Br1 Sb1 Se1 (Pnma); r²SCAN+rVV10; cell volume per atom 28.9 Å³ per atom
Cr3Si-type V3Ni; DFT-r2SCAN; cell volume per atom 12.5 Å³ per atom
Ba2 Cr1 N4 Sc1 (P-1); DFT-r2SCAN; cell volume per atom 17.2 Å³ per atom
Ba2Cu3CmO6 (P4/mmm); DFT-r2SCAN; cell volume per atom 15.0 Å³ per atom